Calculated properties

tetragonal magnesium indium germanide Mg₄In₃Ge in P4/mmm by PET-OMat-S (machine-learned potential) -> formation energy per atom -0.09 eV per atom
A15 Ta₃Ge by PBEsol -> formation energy per atom -0.20 eV per atom
orthorhombic intermetallic CaScAg₄ in Cmmm by r2SCAN -> formation energy per atom -0.22 eV per atom
MgTi2N3 in Pnma by r2SCAN -> formation energy per atom -1.69 eV per atom
L11 PtCu by r²SCAN+SOC -> formation energy per atom -0.17 eV per atom
tetragonal CaTm₂Ge₄O₁₂ in P4/nbm by HSE06 -> formation energy per atom -2.47 eV per atom
monoclinic manganese ruthenium silicide MnRuSi₂ in P2₁ by r2SCAN (remark: doubtful: it includes the strain energy of another functional's geometry) -> formation energy per atom -0.46 eV per atom
orthorhombic intermetallic Au₃Zn₁₃ in Amm2 by r2SCAN -> formation energy per atom -0.07 eV per atom
trigonal intermetallic Zn₇Al₂ in P3̄1m by r2SCAN -> formation energy per atom 0.03 eV per atom
rhombohedral Cd₄ZnS₄Se in R3m by MACE-MPA-0 (machine-learned potential) -> formation energy per atom -0.66 eV per atom
cubic intermetallic Pa₇Tl in Fm3̄m by r2SCAN -> formation energy per atom 0.01 eV per atom
Tl2Hg3S4 in C2/c by optB88-vdW -> formation energy per atom -0.24 eV per atom